First-principles data

face-centered cubic titanium / PET-OMAD-S (machine-learned potential) / unit cell volume: 66.67 Å³ / number of atoms in the cell: 4
copper indium ditelluride (CuInTe2) (space group Pmn2_1) / r2SCAN / unit cell volume: 243.6 Å³ / number of formula units Z: 2 / volume per atom: 30.45 Å³